First-principles data

According to HISS, ZnIrMg in I4mm, no. 107 has a D(E) averaged from about 0.2 eV below to about 0.2 eV above EF of 0.197 states/eV per atom and an average band velocity magnitude at EF of 9.656 10⁵ m/s.